## CdSc₂Se₄ in Fd3̄m
r2SCAN results
volume: 25.6 Å³/atom